Crystal  Space group  Method  Remark  Result
HoO₂H₂Cl  P2₁/m, #11  hybrid DFT (HSE06)  4f levels left out  calculated Eg^dir 6.23 eV
NiTlKCl₆  P3̄1c, #163  r2SCAN+U+rVV10  -  calculated Eg^dir 2.72 eV; calculated SOC-corrected band gap 2.72 eV